Simulation summary

CsCuC2 (P4/mmm) was studied in r2SCAN+SOC, where its conventional cell volume (Z = 1) equals 112.9 Å³. SnGa5La3O14 (P321, no. 150) was studied in DFT-r2SCAN, where its conventional cell volume equals 306.8 Å³ and its number of formula units Z equals 1.